First-principles data

Crystal; Space group; Theory; Formation energy [eV/atom]; measured
BaAg2Se2 (barium silver selenide); P-3m1; HSEsol; -1.05; -
ordered Ba0.5Sr0.5Hf0.25Zr0.75O3; P-1; r2SCAN meta-GGA; -3.66; -
Nd3Ni2CuGa3; P-62m; DFT (PBE); -0.51; -
Nb2HTe4; R3m; r2SCAN meta-GGA; -0.54; -
Li6Mg5In4Cl20; I4/mmm; r²SCAN+rVV10; -1.89; -
NbV2B6 (niobium vanadium boride); R-3m; DFT (PBE); -0.71; -
Mo-Pt-Ni compound MoPtNi; Imm2; DFT (PBEsol); -0.27; -
Ra-Sn compound RaSn3; P63/mmc; r2SCAN meta-GGA; -0.43; -
BiF5 (bismuth fluoride); I4/m; r2SCAN meta-GGA; -1.94; -
LiAlSi; F-43m; SevenNet-l3i5 (machine-learned potential); -0.22; -
cubic GeS; Fm-3m; r2SCAN meta-GGA; -0.15; GeS (Pnma): formation enthalpy = -69 kJ/mol (298 K)
LiNi2Si (lithium nickel silicide); Fm-3m; SevenNet-0 (machine-learned potential); -0.50; -